Simulation summary

Task: estimate the HSE06 result for AlMo2Rh (P4/mmm, No. 123).
Answer: Debye temperature from elastic constants 480.7 K

Q: What does r²SCAN give for B4IrY (Cmmm, No. 65)?
A: The shear modulus is 157 GPa, the modulus of elasticity in tension is 385 GPa, the Poisson ratio is 0.23, the ρ is 8.75 g/cm³, the bulk modulus −V(∂P/∂V) is 235 GPa and the universal elastic anisotropy index is 0.67.

Q: What does r²SCAN+rVV10 give for BaY2S4 (Pnma)?
A: The heat capacity per unit mass at constant volume and 298 K is 0.366 J g⁻¹ K⁻¹.

Task: estimate the r²SCAN result for tetragonal strontium titanium oxide (I4/mcm, No. 140).
Answer: slope of E_g versus pressure 17.7 meV/GPa, computed derivative of the band gap with respect to ln V -3.29 eV, computed volume deformation potential of the minimum direct band gap -3.29 eV and bulk modulus −V(∂P/∂V) 186 GPa
Experiment gives SrTiO3 (Pm-3m) a bulk modulus of 174.1 GPa (adiabatic).

Task: estimate the r²SCAN+rVV10 result for Eu3HgO (Pm-3m, No. 221).
Answer: Eu 5d contribution to N(E_F) in states per eV per Eu atom 0.79, Eu 4f contribution to N(E_F) in states per eV per Eu atom 1.04, Hg 5d contribution to N(E_F) in states per eV per Hg atom 0.027 and O 2p contribution to N(E_F) in states per eV per O atom 0.043

Q: What does r²SCAN give for Y3Rh2PtSn3 (P-62m)?
A: The computed band gap is 0.00 eV.

Task: estimate the r²SCAN result for the Sb5SeY6 (131) surface (C2/m, No. 12).
Answer: specific surface energy 0.57 J/m2

Q: What does r²SCAN+rVV10 give for ordered Mg0.25Hg0.5Cd0.25Te (I-42m, No. 121)?
A: The formation energy relative to the convex hull is 11 meV per atom, the cohesive energy is 2.29 eV atom⁻¹, the ρ is 6.34 g/cm³ and the energy of formation including the spin-orbit interaction is -0.460 eV atom⁻¹.